Computed values

* MnFe5Ga4 [P4/mmm]: HISS (remark: doubtful: it relaxed to a cell whose proportions differ from the given one's by over 8%) calculated VBM–CBM gap 0.0 eV
* WNb3S7Te [Pm], at 1.5 GPa: SOGGA density of electronic states g(E) within roughly 0.4 eV on either side of the Fermi level 0.605 states/eV per atom
* Ba4Zr3Ti(BO3)8 [R-3c]: HSE06 calculated VBM–CBM gap 4.7 eV
* YTaO4 [P21/c]: r²SCAN shifted to the HSE06 gap long-wavelength refractive index 2.05, optical permittivity ε_opt 4.21, n at 589 nm 2.10, Δn (long-wavelength limit) 0.105, double refraction for 589 nm light 0.110, Vd 32